We ran r²SCAN on Pd<sub>2</sub>Ge in P4/nmm and found that its Pd 4d projected DOS at the Fermi level (states/eV per Pd atom) is 0.12, its Ge 4s projected DOS at the Fermi level (states/eV per Ge atom) is 0.049 and its Ge 4p projected DOS at the Fermi level (states/eV per Ge atom) is 0.20.